Compound & Space group & Theory & Average atomic basin volume of yttrium from Bader analysis [Å3] & Average atomic basin volume of zinc from Bader analysis [Å3] & Average atomic basin volume of tin from Bader analysis [Å3] \\
\hline
hexagonal YZnSn & P63/mmc & r2SCAN meta-GGA & 17.1 & 19.0 & 33.3 \\